Calculations on ordered Hf<sub>0.5</sub>Zr<sub>0.5</sub>C [P-6m2] with revTPSS (remark: doubtful: it includes the strain energy of another functional's geometry) yield a formation energy of -0.99 eV per atom.
With DFT-PBE, we obtain for EuGeKS<sub>4</sub> [P2<sub>1</sub>] a formation energy of -1.12 eV per atom.
Calculations on LaYZnGa [F-43m] with DFT (r2SCAN) yield a formation energy of -0.50 eV per atom.
With DFT (r2SCAN), we obtain for B<sub>11</sub>Mg<sub>6</sub>N<sub>2</sub> [R-3m] a formation energy of -0.29 eV per atom.
Calculations on ClI<sub>2</sub>Li<sub>3</sub> [Imm2] with DFT-PBEsol yield a formation energy of -1.52 eV per atom.
Calculations on AgCaSe<sub>3</sub>Y [P2<sub>1</sub>/m] with r2SCAN+rVV10 yield a formation energy of -1.70 eV per atom.
With DFT (r2SCAN), we obtain for GaGeIr<sub>2</sub>Sr [P4/nmm] a formation energy of -0.69 eV per atom.
Calculations on CoKNp<sub>2</sub>S<sub>4</sub> [Cmcm] with DFT (r2SCAN) yield a formation energy of -1.70 eV per atom.
With DFT (r2SCAN), we obtain for Au<sub>7</sub>Cu<sub>2</sub>Pd<sub>2</sub> [Immm] a formation energy of -0.01 eV per atom.
With PET-OMAD-S (machine-learned potential), we obtain for Ge<sub>4</sub>Nb<sub>2</sub>Si<sub>2</sub>Ta [P1] a formation energy of -0.47 eV per atom.
With DFT (r2SCAN), we obtain for AuIrZn<sub>2</sub> [P4/mmm] a formation energy of -0.24 eV per atom.
With hybrid DFT (HSE06), we obtain for AgCrO2 [Cmcm] a formation energy of -1.57 eV per atom.
Calculations on TlAl3(BO3)4 [R32] with DFT (r2SCAN) yield a formation energy of -2.66 eV per atom.
Calculations on IrNi<sub>3</sub>O<sub>5</sub> [P2<sub>1</sub>/c] with r2SCAN+U yield a formation energy of -1.10 eV per atom.
Calculations on Ga3Al2AsSb4 [R3m] with DFT-PBEsol yield a formation energy of -0.14 eV per atom.
Calculations on CuIrTe<sub>4</sub> [C2/m] with r2SCAN+rVV10 yield a formation energy of -0.17 eV per atom.
Calculations on B<sub>2</sub>O<sub>6</sub>RhY [P-3] with DFT (r2SCAN) yield a formation energy of -2.40 eV per atom.
With r2SCAN+rVV10, we obtain for AsMnS<sub>4</sub> [C2/m] a formation energy of -0.42 eV per atom.
With DFT (r2SCAN), we obtain for AlMo<sub>4</sub>Nb<sub>5</sub> [P4/mmm] a formation energy of -0.16 eV per atom.
Calculations on BaRh [R-3m] with r2SCAN+rVV10 yield a formation energy of -0.18 eV per atom.
Calculations on Fe<sub>2</sub>Ir<sub>2</sub>Rh<sub>5</sub> [P-1] with DFT (r2SCAN) yield a formation energy of -0.06 eV per atom.
Calculations on Mo<sub>14</sub>W [I4/m] with DFT (r2SCAN) yield a formation energy of 0.00 eV per atom.
Calculations on Ag<sub>2</sub>K<sub>2</sub>PuS<sub>4</sub> [C2/m] with DFT (r2SCAN) yield a formation energy of -1.23 eV per atom.
With DFT (r2SCAN), we obtain for Pd<sub>3</sub>PtSr<sub>4</sub> [Pmm2] a formation energy of -0.68 eV per atom.
Calculations on AsAuSe<sub>4</sub> [P-1] with r2SCAN+rVV10 yield a formation energy of 0.03 eV per atom.
Calculations on Br<sub>2</sub>Mo<sub>2</sub>S [Cmcm] with r2SCAN+rVV10 yield a formation energy of -0.82 eV per atom.
With DFT (r2SCAN), we obtain for FeCoMn [Pnma] a formation energy of 0.46 eV per atom.
With DFT (r2SCAN), we obtain for Ga<sub>7</sub>Mn<sub>5</sub>Sc [Imm2] a formation energy of -0.25 eV per atom.
With DFT (r2SCAN), we obtain for Au<sub>7</sub>CsRb<sub>2</sub> [Amm2] a formation energy of -0.32 eV per atom.
With DFT (r2SCAN), we obtain for CaCu3Co4O12 [Im-3] a formation energy of -1.27 eV per atom.
With r2SCAN+rVV10, we obtain for Cl<sub>7</sub>Cs<sub>3</sub>Rh [P4/mbm] a formation energy of -1.68 eV per atom.
With DFT (r2SCAN), we obtain for BeNV<sub>3</sub> [Cmcm] a formation energy of -0.75 eV per atom.